| formula | space group | functional | imaginary part of the interband dielectric function at 3 eV | imaginary part of the interband dielectric function at 5 eV |
|---|---|---|---|---|
| Sr2MgZn3 | Imm2 | r²SCAN | 3.8 | 3.0 |
| Bi₂Zr₆Sb | #189 | r²SCAN | 12 | 8.0 |